Simulation summary

amorphous Al77La18Si5 oxide by r²SCAN+rVV10 (remark: a learned potential made the glass) → mass density ρm 3.79 g/cm^3
HfSn2F8 [C2/m, no. 12] by r²SCAN+rVV10 (remark: elastically unstable) → crystallographic density Dx 5.15 g/cm^3
RaHfS3 [P6_3/mmc, no. 194] by r²SCAN+rVV10 → crystallographic density Dx 6.45 g/cm^3, energy above the convex hull of competing phases 37 meV/atom, cohesive energy Ec 5.62 eV/atom
Cd4OS3 [Pmn2_1, no. 31] by r²SCAN → crystallographic density Dx 5.13 g/cm^3, energy above the convex hull of competing phases 37 meV/atom, cohesive energy Ec 2.88 eV/atom